monoclinic CuScO₂ (space group #12) / PBEsol / Grüneisen constant γ at 300 K: 0.345 / C_P(T = 300 K): 78.80 J/(mol K) / entropy S at T = 298.15 K: 89.68 J/(mol K)